Computed values

Compound  Space group  System  measured  Method  Remark  Result
CsLiHgS2  Cmme  Hg on Cs's site  -  r²SCAN+rVV10 with HSE06 band edges  -  transition level (+1/−1) above Ev 1.10 eV; transition level (+1/−1) below Ec 2.39 eV
gold aluminum iodide (AuAlI4)  I-4  -  -  GGA-PBEsol  -  elastic stiffness constant C33 18.26 GPa; elastic stiffness constant C44 9.63 GPa; VRH Poisson's ratio 0.228; longitudinal sound velocity vl (polycrystalline) 1.791 km s⁻¹; shear sound speed (polycrystalline) 1.063 km s⁻¹; ΘD (elastic) 104.8 K
NaPO3  P-1  -  NaPO3 (phase not stated): formation enthalpy = -1207 kJ/mol (298.15 K)  r²SCAN  -  formation energy per atom -2.4 eV per atom
Ca3Pd4Al7 intermetallic  C2/m  -  -  r²SCAN  -  resistivity–mean free path product along the worst axis 37.1 ×10⁻¹⁶ Ω m²
HfGe3O8  C2/m  -  -  HSE  -  calculated band-gap energy 4.0 eV
Mg2GaAl2 intermetallic  Cmmm  -  -  r²SCAN  -  Re(ε) at 633 nm -36; Im(ε) at 633 nm 24
KNaNdTaO5  P4/nmm  missing K atom (VK), under the most favorable growth conditions for the defect  -  r²SCAN with HSE06 band edges  further charges may be stable  formation energy at the VBM for charge state 0 1.46 eV; formation energy at the VBM for charge state -1 2.60 eV
potassium sodium silver fluoride (K3Na2AgF9)  C2/m  -  -  r²SCAN  -  calculated energy gap for the semiconducting spin direction 0.76 eV